r2SCAN+rVV10 gives TlPbAsF₆ (P3, no. 143) a distance to the convex hull of 40 meV atom⁻¹, a cohesive energy of the solid of 3.82 eV per atom, a theoretical density of 6.92 g/cm^3 and a formation energy per atom including spin-orbit coupling of -2.223 eV per atom.

r2SCAN+rVV10 gives K₂CuBr₄ (P4/mmm, no. 123) a distance to the convex hull of 20 meV atom⁻¹, a cohesive energy of the solid of 2.99 eV per atom and a theoretical density of 3.34 g/cm^3.